Simulation summary

KBaInP2 [Ima2] by PBE -> cell volume per atom 31 Å³ per atom
CaI2 [P-3m1] by rev-vdW-DF2 -> cell volume per atom 40 Å³ per atom